Calculated properties

Within hybrid DFT (HSE06), the point defect S_{O} in a-Hf–O (33.3 at.% Hf and 66.7 at.% O) (avg. over sites) (remark: this method failed its lab check; a learned potential made the glass; only 3 of 6 sites gave a value) is found to have an effective electron–electron correlation energy U (charge state 0) of 3.31 eV. Ca2RhPtGe4 in Amm2 was studied in DFT (r2SCAN), where its C11 equals 112 GPa, its C12 equals 101 GPa, its C13 equals 32.4 GPa, its C22 equals 167 GPa, its C23 equals 51.9 GPa and its C33 equals 87.6 GPa. The point defect N_{O} in β-MgSO4 (multiplicity 4, Wyckoff letter c, fractional position 0.35, 0.25, 0.46) was studied in r²SCAN with HSE06 band edges, where its 0–0 transition energy for electron capture starting from charge state 0 equals 4.82 eV, its lattice relaxation energy for electron capture by the 0 charge state equals 1.78 eV, its ⟨ħω⟩ (e⁻ capture, initial q = 0) equals 90 meV, its lower-bound estimate of the Huang–Rhys parameter S for electron trapping in charge state 0 equals 19.6, its classical nonradiative multiphonon (NMP) barrier for electron capture in charge state 0 equals 1.30 eV and its PL band maximum ħω_max for radiative capture of a CBM electron in charge state 0 equals 3.04 eV. Within DFT (r2SCAN), LuZrInAl in P4mm (on the lattice of HfZrInAl) is found to have an electronic DOS in a window of about ±0.2 eV centered on the Fermi energy of 0.800 states/eV per atom and a mean Fermi speed of 3.375 10⁵ m/s. SrMgAg2Au4 in R-3m was studied in DFT (r2SCAN), where its volume-normalized absorption cross section of a small nanosphere in water (400–700 nm) equals 28 μm²/μm³ and its volume-normalized absorption cross section of a small nanosphere in water (700–1350 nm) equals 3.4 μm²/μm³. The point defect O_{As} in CdInAsS in R3m (at the allowed chemical potentials that minimize its formation energy) was studied in r²SCAN+rVV10 with HSE06 band edges, where its defect formation energy with EF halfway between the VBM and CBM equals 1.14 eV. SrZn2GaGe in Imm2 was studied in DFT (r2SCAN), where its bare plasma frequency ωpl equals 4.48 eV, its √⟨v_F²⟩ equals 8.83 ×10⁵ m/s, its ρ0 × λ equals 23.2 ×10⁻¹⁶ Ω m², its minimum plasma frequency equals 2.62 eV, its Drude plasma energy (maximum over directions) equals 5.32 eV and its resistivity–mean free path product along the best axis equals 17.1 ×10⁻¹⁶ Ω m². La2MgCrO6 in P-1 was studied in r²SCAN+U, where its me* (DOS) equals 3.9 m_0, its effective density of states in the conduction band at room temperature equals 1.9e+20 per cm³, its gap to the next-higher conduction band in the same spin channel equals 1.43 eV, its mh* equals 6.2 m_0, its valence band DOS mass equals 10 m_0 and its 300 K effective density of valence-band states NV equals 8.1e+20 per cm³. Mg2PbGePAs3 in P1 (at the lattice parameters of Mg2SnPbPAs3) was studied in hybrid DFT (HSE06), where its calculated VBM–CBM gap equals 0.84 eV. Rb3GdBr6 in C2 was studied in hybrid DFT (HSE06), where its calculated Eg^dir equals 5.62 eV. Within AMSET without the carriers' screening of phonons (r²SCAN's bands fitted to HSE06's, with spin-orbit coupling), TlCuHfTe3 in P21/m (temperature: 600, bands: hse06, carriers: electrons, doping: 19) is found to have an n-type Seebeck coefficient S (10¹⁹ cm⁻³, 600 K, AMSET) of -435 μV/K, an AMSET power factor at 600 K and optimal electron doping of 21.4 μW/(cm K²), a (S²σ)_max along the best-performing axis (n-type, T = 600 K, AMSET) of 41.9 μW/(cm K²), an n-type power factor anisotropy at 600 K (AMSET, best-axis peak over worst-axis value at the same doping) of 5.8 and a ZT at optimal n-type doping (T = 600 K, assumed κL) of 0.67. Within DFT (r2SCAN), TiP2O7 in Pa-3 is found to have a ΔHf of -2.67 eV/atom. Within HSE06+D3, Bi2OS2 in P4/nmm (remark: without LO-TO splitting) is found to have a highest Γ-point phonon frequency of 497 cm⁻¹. Rb2S3 in Cmc21 was studied in r²SCAN+rVV10, where its upper bound on the polar well depth equals 102 meV atom⁻¹ and its energy difference ΔE (non-polar reference minus polar structure) equals 268 meV atom⁻¹. Within r²SCAN with HSE06's shift, amorphous Ge35Sb34Se31 (remark: a learned potential made the glass; this method failed a lab check: Tauc gap, between like materials) is found to have a calculated Tauc gap of 0.406 eV. Cu3TeS in P21/m was studied in r²SCAN+rVV10, where its ΔHf equals -0.09 eV/atom.